| compound | symmetry | method | net moment [μB/formula unit] |
|---|---|---|---|
| orthorhombic Ag2SiO3 | P2_12_12_1 | r²SCANh | 0.00 |